Within r²SCAN, the (100) facet of BaAl₄O₇ (barium aluminum oxide) [Pmn2₁, no. 31] (terminated by a half-occupied layer of BaO, with Al beneath) is found to have a γ_surf of 1.50 J m⁻².
ZnFeTi(PO4)3 [R3c] was studied in r2SCAN+U, where its dE_g/dP equals 27.4 meV/GPa, its calculated hydrostatic deformation potential of the gap (dE_g/dlnV) equals -3.98 eV, its calculated dE_g^dir/d ln V equals -3.98 eV, its d ln M/d ln V equals 0.02 and its bulk modulus (K) equals 145 GPa.